Simulation summary

| crystal | space group | theory | remark | result |
|---|---|---|---|---|
| strontium magnesium tantalate | P3̄m1, no. 164 | r²SCAN | - | bulk modulus 155 GPa |
| Cmcm CsCuO(110) on P4/nmm NaMgAs(001), fit 2 | - | r2SCAN+rVV10 | - | work of separation 0.329 J/m²; shortest distance across 2.27 Å; interface dipole -1.58 eV |
| LaPtCu | P6̄m2, no. 187 | r²SCAN | - | resistivity times mean free path along worst axis 22.3 ×10⁻¹⁶ Ω m² |
| amorphous Nb₂O₅–TiO₂–WO₃–ZrO₂ (23.5 mol% Nb₂O₅, 34.6 mol% TiO₂, 22.2 mol% WO₃, 19.8 mol% ZrO₂) | - | r2SCAN+rVV10 | a learned potential made the glass | density 4.672 g/cm³; Young's modulus 74.993 GPa; mean coordination of the cations 5.567; mean bond length 1.958 Å; formation energy -2.926 eV/atom |